Simulation summary

HSE06+D3(BJ) predicts that ordered Mg0.5Cd0.5Sn2O3 (space group No. 6) ((001)-plane biaxial strain: +2%, cell clamped out of plane) has a calculated energy band gap of 1.05 eV. HSE06 predicts that MgMn2(PO4)2 (space group No. 2) has a calculated energy band gap of 4.96 eV. r2SCAN gives Ta2Pd9Ag (space group P4/mmm) a calculated energy band gap of 0.00 eV. HSE06 gives Ga4Al2PSb5 (space group No. 156) a calculated energy band gap of 0.25 eV. HSE06 gives ZnPbF6 (space group No. 148) (+1% uniaxial deformation along [1-100]) a calculated energy band gap of 4.16 eV. LDA gives YInS2 (space group No. 166) (at the lattice parameters of ScInS2) a calculated energy band gap of 0.00 eV. HSE06 predicts that Mg2OS (space group No. 59) has a calculated energy band gap of 4.36 eV. HSE06 gives TaIrCoZn (space group F-43m) a calculated energy band gap of 0.00 eV.